Simulation summary

At the r²SCAN level, AsCrNi₅ [P4/mmm] shows an energy above the convex hull of 82 meV per atom, an E_coh per atom of 4.29 eV per atom, a total density of states (TDOS) at EF of 0.97 per eV per atom, an unrenormalized Sommerfeld coefficient γ0 of 15.96 mJ/(mol K²) and a ρ_calc of 8.33 g cm⁻³.
According to r²SCAN, HfTi₅ [P6̄2m] has an energy above the convex hull of 39 meV per atom, an E_coh per atom of 4.93 eV per atom, a total density of states (TDOS) at EF of 0.89 per eV per atom, an unrenormalized Sommerfeld coefficient γ0 of 12.60 mJ/(mol K²), a ρ_calc of 6.37 g cm⁻³ and a heat of formation with spin-orbit effects included of 0.028 eV per atom.
According to r²SCAN, AgAu₃Ca₂Zn₄ [P4̄m2] has an energy above the convex hull of 26 meV per atom, an E_coh per atom of 2.79 eV per atom, a total density of states (TDOS) at EF of 0.39 per eV per atom, an unrenormalized Sommerfeld coefficient γ0 of 9.2 mJ/(mol K²), a ρ_calc of 8.70 g cm⁻³ and a heat of formation with spin-orbit effects included of -0.481 eV per atom.
According to r²SCAN, CaGe₆Ir₄ [I4̄2m] has an energy above the convex hull of 0.0 meV per atom, an E_coh per atom of 5.39 eV per atom, a total density of states (TDOS) at EF of 0.15 per eV per atom, an unrenormalized Sommerfeld coefficient γ0 of 4.0 mJ/(mol K²), a ρ_calc of 10.58 g cm⁻³ and a heat of formation with spin-orbit effects included of -0.476 eV per atom.
At the r²SCAN level, IrMgRhTi [F4̄3m] shows an energy above the convex hull of 0.0 meV per atom, an E_coh per atom of 5.59 eV per atom, a total density of states (TDOS) at EF of 0.07 per eV per atom, an unrenormalized Sommerfeld coefficient γ0 of 0.68 mJ/(mol K²), a ρ_calc of 10.5 g cm⁻³ and a heat of formation with spin-orbit effects included of -0.840 eV per atom.
According to r²SCAN, Mn₄TaZr [R3m] has an energy above the convex hull of 68 meV per atom, an E_coh per atom of 4.49 eV per atom, a total density of states (TDOS) at EF of 0.63 per eV per atom, an unrenormalized Sommerfeld coefficient γ0 of 8.94 mJ/(mol K²), a ρ_calc of 8.84 g cm⁻³ and a heat of formation with spin-orbit effects included of -0.062 eV per atom.
At the r²SCAN level, AgAl [P4/nmm] shows an energy above the convex hull of 17 meV per atom, an E_coh per atom of 3.26 eV per atom, a total density of states (TDOS) at EF of 0.24 per eV per atom, an unrenormalized Sommerfeld coefficient γ0 of 1.14 mJ/(mol K²) and a ρ_calc of 6.79 g cm⁻³.
According to r²SCAN, CuInTiZn [Pmmm] has an energy above the convex hull of 90 meV per atom, an E_coh per atom of 3.24 eV per atom, a total density of states (TDOS) at EF of 0.39 per eV per atom, an unrenormalized Sommerfeld coefficient γ0 of 3.72 mJ/(mol K²) and a ρ_calc of 7.57 g cm⁻³.
At the r²SCAN level, Ag8In2Sn [C2/m] shows an energy above the convex hull of 33 meV per atom, an E_coh per atom of 2.83 eV per atom, a total density of states (TDOS) at EF of 0.26 per eV per atom, an unrenormalized Sommerfeld coefficient γ0 of 6.8 mJ/(mol K²), a ρ_calc of 9.78 g cm⁻³ and a heat of formation with spin-orbit effects included of -0.008 eV per atom.
At the r²SCAN level, Co₂Y₆Zn [Immm] shows an energy above the convex hull of 20 meV per atom, an E_coh per atom of 4.08 eV per atom, a total density of states (TDOS) at EF of 0.78 per eV per atom, an unrenormalized Sommerfeld coefficient γ0 of 16.56 mJ/(mol K²) and a ρ_calc of 5.32 g cm⁻³.
At the r²SCAN level, IrRh₂S₆ [C2/m] shows an energy above the convex hull of 43 meV per atom, an E_coh per atom of 4.48 eV per atom, a total density of states (TDOS) at EF of 0.25 per eV per atom, an unrenormalized Sommerfeld coefficient γ0 of 5.31 mJ/(mol K²), a ρ_calc of 6.66 g cm⁻³ and a heat of formation with spin-orbit effects included of -0.508 eV per atom.
According to r²SCAN, Pd6AlSn2 [P-62m] has an energy above the convex hull of 4 meV per atom, an E_coh per atom of 4.48 eV per atom, a total density of states (TDOS) at EF of 0.33 per eV per atom, an unrenormalized Sommerfeld coefficient γ0 of 7.02 mJ/(mol K²), a ρ_calc of 10.25 g cm⁻³ and a heat of formation with spin-orbit effects included of -0.617 eV per atom.
According to r²SCAN, Ti2VB2 [P4/mbm] has an energy above the convex hull of 28 meV per atom, an E_coh per atom of 6.00 eV per atom, a total density of states (TDOS) at EF of 0.52 per eV per atom, an unrenormalized Sommerfeld coefficient γ0 of 6.10 mJ/(mol K²) and a ρ_calc of 4.96 g cm⁻³.
At the r²SCAN level, Au₄Hf [I4/m] shows an energy above the convex hull of 11 meV per atom, an E_coh per atom of 4.43 eV per atom, a total density of states (TDOS) at EF of 0.23 per eV per atom, an unrenormalized Sommerfeld coefficient γ0 of 2.70 mJ/(mol K²), a ρ_calc of 18.01 g cm⁻³ and a heat of formation with spin-orbit effects included of -0.445 eV per atom.
At the r²SCAN+U level, Yb2CuWO6 [C2/m] shows an energy above the convex hull of 198 meV per atom, a total density of states (TDOS) at EF of 1.10 per eV per atom, an unrenormalized Sommerfeld coefficient γ0 of 26.0 mJ/(mol K²), a ρ_calc of 9.26 g cm⁻³ and a DOS at EF with SOC of 1.11 per eV per atom.
At the r²SCAN level, Cu₅Sn [C2] shows an energy above the convex hull of 51 meV per atom, an E_coh per atom of 3.74 eV per atom, a total density of states (TDOS) at EF of 0.28 per eV per atom, an unrenormalized Sommerfeld coefficient γ0 of 4.02 mJ/(mol K²), a ρ_calc of 9.20 g cm⁻³ and a heat of formation with spin-orbit effects included of 0.052 eV per atom.